First-principles data

CsFI₂Pb (space group P4/mmm, tetragonal); r²SCAN+rVV10; electron mass (in the ab plane): 0.16 m_e; electron mass (along c): 3.0 m_e
CoO₈P₂Sr (space group P1̄, triclinic); r²SCAN+U; electron mass (at 7° from [111]): 2.4 m_e; electron mass (at 19° from [1−1−1]): 6.6 m_e
tetragonal AuBr₃Cs perovskite; r²SCAN+rVV10; electron mass (in the ab plane): 0.12 m_e
SrLaAgSe2S (space group Cmcm); r²SCAN+rVV10; electron mass (along a): 0.55 m_e; electron mass (along b): 0.91 m_e; electron mass (along c): 1.3 m_e
K₂MgO₂ (space group Ibam, orthorhombic); r²SCAN; electron mass (along c): 0.38 m_e; electron mass (along a): 0.41 m_e; electron mass (along b): 0.46 m_e
AgAlSSe (space group I2₁2₁2₁, orthorhombic); r²SCAN; electron mass (along c): 0.21 m_e; electron mass (along b): 0.22 m_e; electron mass (along a): 0.23 m_e
K2CuCl3 (space group Pnma); r²SCAN+rVV10; electron mass (along b): 0.35 m_e; electron mass (along c): 0.50 m_e; electron mass (along a): 0.52 m_e
Na4LaSc3Se8 (space group R-3m); r²SCAN; electron mass (in the ab plane): 0.73 m_e; electron mass (along c): 1.4 m_e
C₇H₉NO₂ (space group P1̄, triclinic); r²SCAN+rVV10; electron mass (at 3° from c): 2.1 m_e; electron mass (at 6° from [1−10]): 16 m_e
Cu4CdZnSn2S8 (space group P-42m); r²SCAN; electron mass (in the ab plane): 0.12 m_e; electron mass (along c): 0.11 m_e
Ca₂O₆TaTi (space group P2₁/m, monoclinic); r²SCAN+U; electron mass (along [101]): 0.60 m_e; electron mass (along b): 0.62 m_e
HfMg₂N₄Zr (space group P2/m, monoclinic); r²SCAN; electron mass (along b): 0.37 m_e; electron mass (at 4° from the normal to the ab plane): 0.38 m_e; electron mass (at 4° from a): 0.42 m_e
CuNpO₆Sr₂ (space group C2/m, monoclinic); r²SCAN; electron mass (along b): 2.8 m_e; electron mass (along c): 5.0 m_e
SrMg2Ga2N4 (space group Cm); r²SCAN; electron mass (along b): 0.22 m_e; electron mass (at 10° from a): 0.23 m_e; electron mass (at 10° from the normal to the ab plane): 0.25 m_e
C₁₆H₁₃ClFN₃O₂S (space group P1̄, triclinic); r²SCAN+rVV10; electron mass (at 10° from b): 2.4 m_e; electron mass (at 10° from the normal to the bc plane): 9.4 m_e
Eu2O2(CO3) (space group Cmcm); r²SCAN; electron mass (along c): 8.3 m_e; electron mass (along b): 10 m_e; electron mass (along a): 15 m_e